Crystal  Symmetry  System  Theory  Remark  Result
InGa3Sb4Se4  Cm  -  LDA  -  orientationally averaged effective hole mass (harmonic average) 0.569 m₀; formation energy referenced to the Pm phases of InSbSe and GaSbSe 6.836 meV atom⁻¹
amorphous Hf₁₆.₈Zr₉Al₄.₄Nb₃.₄O₆₆.₅  -  -  r2SCAN+rVV10  a learned potential made the glass; this method failed its lab check; its conductivities tend to be low  Allen–Feldman κ at 600 K 1.03 W/(m·K)
hexagonal InAg₅  P6̄2m, no. 189  Ga_In center, on 1 of 6 sublattice sites  r²SCAN  -  ΔE_sub 0.28 eV
monoclinic ScSr₂F₇  P2₁/c, no. 14  Sc_Sr + Sr_Sc antisite pair, charge: 0  r²SCAN  -  energy cost of swapping two nearby atoms 1.90 eV
Y6C2NSe3  C2/m  -  r²SCAN  -  C_abs/V of a small sphere in water (400–700 nm) 11 μm²/μm³; C_abs/V of a small sphere in water (700–1350 nm) 8.1 μm²/μm³
Ti4Sn2N  I4/mmm  -  r²SCAN  -  colour parameter L* 74; CIELAB red-green coordinate a* 0.00; CIE 1976 b* coordinate -1; C*ab 1
YTi2TaO8  C2/m  -  r2SCAN shifted to the HSE06 gap  -  refractive index at 589 nm in a direction 4° from the a axis 2.15; index of refraction for b-polarized light (589 nm) 2.26; RI at 589 nm (close to the ab-plane normal) 2.35
tetragonal Bi₄Pd₄Hf₃  I4̄2m, no. 121  -  r²SCAN  -  elastic stiffness constant C11 143 GPa; elastic stiffness constant C12 83.9 GPa; elastic stiffness constant C13 82.3 GPa; elastic stiffness constant C33 143 GPa; elastic stiffness constant C44 43.2 GPa; elastic stiffness constant C66 50.6 GPa
tetragonal AuRbC₂  P4/mmm, no. 123  under uniaxial strain of -4.5% in the [001] direction  PBEsol  -  calculated band gap 1.51 eV
V4SiC2P  P-6m2  -  r²SCAN  -  reflectivity at 450 nm 44 %; reflectivity at 550 nm 50 %; reflectivity at 633 nm 55 %; reflectivity at 650 nm 56 %
amorphous Nb₁₈.₅Zr₁₁.₈O₆₉.₇  -  -  r2SCAN+rVV10  a learned potential made the glass  mean Born charge of Nb 6.06 e; mean Born charge of O -2.55 e; mean Born charge of Zr 5.53 e
hexagonal Ba₂CuO₅B  P6₃/m, no. 176  -  r²SCAN  -  net spin moment 0.00 Bohr magnetons per atom
triclinic In₃ZnAsTe₄  P1, no. 1  -  r2SCANh  -  calculated min. direct gap 1.493 eV
LaYRu2Ga2  P-3m1  -  r²SCAN  -  average net Bader charge per La atom 1.46 e; average net Bader charge per Y atom 1.67 e; average net Bader charge per Ru atom -1.29 e; average net Bader charge per Ga atom -0.27 e
rhombohedral HfIn₃Y₃Se₈  R3̄m, no. 166  -  r2SCAN+rVV10  -  ⟨V_Bader⟩(Y) 15.1 Å³; ⟨V_Bader⟩(In) 28.8 Å³; ⟨V_Bader⟩(Hf) 13.6 Å³; ⟨V_Bader⟩(Se) 34.7 Å³
zircon-type HfSiO₄  -  +1.5% shear, axes [110] and [001]  HSE06+BSE  -  binding energy of the first direct exciton 0.989 eV; energy of the lowest optically active exciton 6.183 eV; n at 589 nm including e–h interaction 2.025
tetragonal Sn₂AuZr  P4/mmm, no. 123  -  r²SCAN  -  interband contribution to ε2 at 3 eV 14; interband contribution to ε2 at 5 eV 9.0
rhombohedral CrLaAs₂  R3̄m, no. 166  -  r²SCAN  -  average net Bader charge per La atom 1.58 e; average net Bader charge per Cr atom 1.00 e; average net Bader charge per As atom -1.29 e
tetragonal ZnMnLa₂N  P4/mmm, no. 123  -  HSE06  -  density of states N(E) averaged over approximately EF ± 0.4 eV 0.465 states/eV per atom; polycrystalline shear modulus in the Voigt-Reuss-Hill approximation 49.88 GPa; Young's modulus (Voigt–Reuss–Hill average) 122.6 GPa; largest local magnetic moment (spin contribution) 3.530 μB; Poisson's ratio from the Hill-averaged bulk and shear moduli 0.229; polycrystalline P-wave velocity 4.744 km s⁻¹
monoclinic Ga₂Zn₃La  C2/m, no. 12  -  r²SCAN  -  interband contribution to ε2 at 3 eV 19; interband contribution to ε2 at 5 eV 7.4
orthorhombic Al₄Cu₂Ir  Cmmm, no. 65  -  r²SCAN  -  density of states at the Fermi energy 0.23 per eV per atom
orthorhombic RuRe₃  Imm2, no. 44  uniaxial [001] strain of -3.6%, laterally clamped  PBEsol  -  calculated band gap 0.00 eV
Ti3Se2  I4/mmm  -  r²SCAN  -  electron-phonon interaction constant λel-ph 0.25; percentage of the electron-phonon coupling constant λ from the three lowest branches 32 %; Tc 0.00 K; anisotropic superconducting transition temperature 0.00 K; phonon-enhanced Sommerfeld coefficient 5.7 mJ/(K² mol of formula units); density of states at the Fermi level for both spins 0.38 per eV per atom
Pm-3m PdCu3(110) on Pmc21 ScAlN2(100) [wurtzite (11-20)], fit 4  -  -  r2SCAN+rVV10  -  shortest nearest-neighbor distance across the interface 1.86 Å; interfacial dipole shift 2.28 eV
tetragonal Ga₃Ni₁₂Cr  P4/mmm, no. 123  -  r²SCAN  -  formation energy from the elements -0.21 eV atom⁻¹
monoclinic GeIrTe  P2₁/c, no. 14  temperature: 300 K  r²SCAN  -  phonon frequency below which 50% of the heat is carried 62 1/cm; phonon frequency below which 90% of the heat is carried 127 1/cm
tetragonal SnRh₂Np₂  P4/mbm, no. 127  -  TASK  -  density of states N(E) averaged over approximately EF ± 0.2 eV 1.091 states/eV per atom; DOS spin polarization near EF 70.20 %; largest local magnetic moment (spin contribution) 3.861 μB
rhombohedral InNaS₂  R3̄m, no. 166  -  HSE06+D3  -  formation energy from the elements -1.10 eV atom⁻¹
monoclinic Sr₂O₂F₂  C2/m, no. 12  -  r²SCAN  -  net spin moment 0.00 Bohr magnetons per atom
monoclinic Au₂BaAs₂  P2₁/m, no. 11  -  PET-OMat-S (machine-learned potential)  without LO-TO splitting  top zone-centre optical mode 168 1/cm
CrRh on amorphous HfO2  -  -  r2SCAN with HSE06 band edges  a learned potential made the glass; doubtful  ΦBp 3.531 eV
monoclinic SrGe₂Br₆  C2/m, no. 12  -  rVV10  -  orientationally averaged effective hole mass (harmonic average) 1.148 m₀